DFT results

Task: estimate the r2SCAN result for Au2AgZn (P4/mmm) (at p = 8 GPa).
Answer: lattice constant a 2.921 Å, lattice parameter c 7.334 Å, density 15.05 g/cm³, mean nearest-neighbour (NN) spacing 2.714 Å, minimum first-shell distance around Au 2.663 Å and first-shell Au bond distance (max.) 2.921 Å

Task: estimate the r2SCAN result for ordered MgSe0.75S0.25 (Pm-3m).
Answer: static εr 19.6

Task: estimate the r2SCAN result for Ca8RhAu2 (C2/m).
Answer: EFG tensor eigenvalue Vzz for Rh -2.61 ×10²¹ V/m²

Task: estimate the r2SCAN result for Cr2Ni9Ge (P4/mmm).
Answer: ε2^inter(3 eV) 16 and ε2^inter(5 eV) 6.2

Task: estimate the r²SCAN+rVV10 with HSE06 band edges result for interstitial H in β-HgS (F-43m) (in the growth that favours it most).
Answer: E_f(q = +1, EF = E_VBM) 0.17 eV and E_f(q = 0, EF = E_VBM) 0.56 eV

Q: What does r²SCAN+rVV10 give for Ag2PdBr2Cl2 (Cmce)?
A: The me* is 2.60 m_e.

Q: What does r2SCAN give for RbKCl2F8 (I-4)?
A: The nearest-neighbour bond length d(Cl–F) is 1.82 Å, the nearest-neighbour bond length d(K–F) is 2.67 Å and the nearest-neighbour bond length d(Rb–F) is 2.91 Å.

Task: estimate the r2SCAN result for ordered Rb0.75Na0.25Pb (Cmcm).
Answer: average Rb Bader charge 0.73 e, average Na Bader charge 0.77 e and average Pb Bader charge -0.74 e

Q: What does r²SCAN + SOC give for ZrAl8C7 (R-3m) (remark: The undoped crystal's own electrons and holes change the coefficient by 10 μV/K or more up to 10²⁰ per cm³ at 300 K, up to 10²¹ at 600 K and up to 10²¹ at 900 K, and the second set's often at heavier doping and lower temperature too. Those values, of which some even have their sign reversed, hang on the overlap, and on giving electrons and holes the same relaxation time. r2SCAN can close a real gap. HSE06 gives these bands a gap of 0.30 eV)?
A: The electrical conductivity per relaxation time σ/τ of the undoped material at 300 K is 7.1 ×10¹⁸ per Ω m s, the electrical conductivity per relaxation time σ/τ of the undoped material at 600 K is 14 ×10¹⁸ per Ω m s and the electrical conductivity per relaxation time σ/τ of the undoped material at 900 K is 20 ×10¹⁸ per Ω m s.

Q: What does HSE06 give for CeEuTe6 (Amm2)?
A: The theoretical bandgap is 0.00 eV.

Task: estimate the PBEsol result for Al5NAs4 (Imm2).
Answer: theoretical bandgap 0.00 eV

Q: What does r²SCAN+rVV10 give for Pa-3 PdAs2(111) on P-3m1 SrZn2As2(0001) (remark: this method failed a lab check: work of separation)?
A: The ideal work of separation (W_sep) is 1.37 J/m2.

Task: estimate the r²SCAN+U result for Sr2AcUO6 (P2_1/c).
Answer: U spin moment magnitude (with SOC) 0.84 Bohr magnetons and net spin moment with SOC 0.95 μB per formula unit

Q: What does r²SCAN + SOC give for electrons in γ-CaSO4 (P6_222)?
A: The maximum power factor divided by relaxation time at 300 K is 3.3 ×10¹⁰ W/(m K² s), the maximum power factor divided by relaxation time at 600 K is 9.0 ×10¹⁰ W/(m K² s) and the maximum power factor divided by relaxation time at 900 K is 16 ×10¹⁰ W/(m K² s).

Task: estimate the r²SCAN with HSE06 band edges result for MoPb on amorphous HfSiO4 (remark: a learned potential made the glass; doubtful).
Answer: Schottky barrier to the valence band 4.548 eV

Task: estimate the PBEsol result for the neutral Si self-interstitial (Si_i) in Y4SiSbTe2 (P2/m) (32-atom cell, chemical potentials of the pure elements).
Answer: formation energy E_f 1.84 eV